formula	space group	theory	ZT_max (n-type, T = 600 K, κph scaled from 300 K)
chalcopyrite silver thiogallate	#122	derived from AMSET without the carriers' screening of phonons (r²SCAN's bands fitted to HSE06's, with spin-orbit coupling), and from the phonons' Boltzmann equation (r²SCAN+rVV10)	0.454
tetragonal Ag2MgSiTe4	#121	derived from AMSET without the carriers' screening of phonons (r²SCAN's bands fitted to HSE06's, with spin-orbit coupling), and from the phonons' Boltzmann equation (r²SCAN)	0.536